Ni5TiZn2 (I4/mmm, No. 139) by r2SCAN -> unscreened plasma energy of free electrons 3.20 eV, least unscreened plasma energy over polarisations 3.06 eV, lowest plasmon 12.00 eV, plasmonic quality −ε1/ε2 at 633 nm 0.14, sunlight absorbed by an opaque piece 38 %, daylight through a 10 nm film 14 %
1L-α-In2Se3 (octahedral In down)/Td-MoTe2 interface by r²SCAN+rVV10 -> unrelaxed work of separation 0.276 J/m², spacing 3.28 Å, work function of the contact 4.72 eV, change of vacuum level on adding the sheet -0.797 eV
Sc2S3-type lutetium(III) selenide by r²SCAN+rVV10 -> electron effective mass 0.36 m_e
NaCeZrS4 (Imma) by r²SCAN+rVV10 -> magnetisation 0.063 T, spin polarisation at Fermi level 79 %